{"compound": "Sr4P2Te", "space_group": "Fd-3m", "system": "electrons", "method": "r2SCAN + spin-orbit coupling", "Seebeck coefficient α for a doping density of 1e+18/cm³ at 900 K [μV K⁻¹]": -558, "Seebeck coefficient α for a doping density of 1e+19/cm³ at 900 K [μV K⁻¹]": -361, "Seebeck coefficient α for a doping density of 1e+20/cm³ at 900 K [μV K⁻¹]": -179, "Seebeck coefficient α for a doping density of 1e+21/cm³ at 900 K [μV K⁻¹]": -41}
{"compound": "B2AsP", "space_group": "P-42c", "method": "HSE06", "cell volume per atom [A^3/atom]": 12.5}
{"compound": "Hf3NiSi3", "space_group": "C2/m", "method": "r²SCAN", "B0 [GPa]": 170}
{"compound": "Ba2Mo2N5", "space_group": "C2/m", "method": "r²SCAN", "calculated band gap Eg [eV]": 0.00}
{"compound": "ZnTi(BO3)2", "space_group": "P21/c", "system": "at 300 K", "method": "r²SCAN", "a-axis lattice thermal conductivity [W m⁻¹ K⁻¹]": 3.3, "κph ∥ b [W m⁻¹ K⁻¹]": 3.3, "phonon thermal conductivity parallel to c [W m⁻¹ K⁻¹]": 3.7}
{"compound": "ScHfInN", "space_group": "P-6m2", "method": "r2SCAN, harmonic", "lowest zone-center optical phonon frequency from r2SCAN (imaginary modes shown as negative) [cm⁻¹]": 57, "highest zone-centre mode frequency from r²SCAN, neglecting LO–TO splitting [cm⁻¹]": 519, "ω_min at cell-doubling q-points (r2SCAN, negative if imaginary) [cm⁻¹]": 31, "largest imaginary phonon frequency (r2SCAN, given as negative, 0 if none) [cm⁻¹]": 0, "highest lattice vibrational frequency from the r2SCAN meta-GGA [cm⁻¹]": 527, "avg. phonon freq. (DFT, r2SCAN) [cm⁻¹]": 247}
{"compound": "CrGa2S4", "space_group": "P-3m1", "system": "-0.75% biaxial strain in the (0001) plane", "method": "HSE06", "magnetization M [μ_B/atom]": 0.57}
{"compound": "Os4Al3Si", "space_group": "P4/mmm", "method": "PBEsol", "remark": "without LO-TO splitting", "highest optical phonon frequency at Γ [cm⁻¹]": 385}
{"compound": "Ca2Cu3Si5", "space_group": "Ibam", "method": "r²SCAN", "magnetization M [μ_B/atom]": 0.00}
{"compound": "CaAg2MgF6", "space_group": "P21/c", "system": "electrons in the conduction band", "method": "HSE06 + spin-orbit coupling", "Seebeck coefficient α for a doping density of 1e+18/cm³ at 600 K [μV K⁻¹]": -500, "Seebeck coefficient α for a doping density of 1e+19/cm³ at 600 K [μV K⁻¹]": -304, "Seebeck coefficient α for a doping density of 1e+20/cm³ at 600 K [μV K⁻¹]": -128}
{"compound": "Rh9Ir2Pd", "space_group": "P4/mmm", "method": "r²SCAN", "electric field gradient Vzz at Pd [×10²¹ V/m²]": -0.34, "(Vxx − Vyy)/Vzz at the Pd site": 0.00, "abs(CQ) for Pd [MHz]": 5.48, "highest-frequency Pd NQR line [MHz]": 1.64}
{"compound": "K5AgO2S", "space_group": "P4/mmm", "system": "Sr substitutional on Ag (SrAg)", "method": "r2SCAN+rVV10 with HSE06 band edges", "ZPL position for hole capture by a center of charge 0 [eV]": 1.91, "lattice relaxation energy for hole capture by the 0 charge state [eV]": 0.47, "average phonon energy ⟨ħω⟩ for hole trapping at a defect of charge 0 [meV]": 36, "Huang–Rhys factor S (lower bound, hole capture, q = 0)": 13.0, "classical NMP hole-capture barrier (initial charge state 0) [eV]": 1.12, "photoluminescence peak energy for radiative recombination of a valence-band hole with the defect in charge state 0 [eV]": 1.44}